DFT results

compound	symmetry	functional	volume [Å³ per atom]
Ir$_2$S$_3$ (diiridium trisulfide)	R$\bar{3}$c	r2SCAN meta-GGA	16.4
cubic cesium tribromogermanate	Pm$\bar{3}$m	DFT (PBE)	35.3
TiAlN$_2$	I$\bar{4}$2d	DFT-LDA	11.0
Zn$_2$TeSe	P$\bar{4}$m2	DFT (PBEsol)	25.1